2H-CuGaO2 (P63/mmc) / DFT-PBEsol / unit-cell volume (Z = 2) 87.53 Å³
PuRu (Pm-3m) / AM05 (remark: doubtful) / unit cell volume 36.23 Å³ / number of formula units Z 1
Li2MgPb (#225) / DFT-PBE / unit-cell volume 317.9 Å³ / number of formula units Z 4
RbBaF3 (#161) / DFT-HSE06 / unit cell volume (hexagonal axes, 30 atoms) 717.3 Å³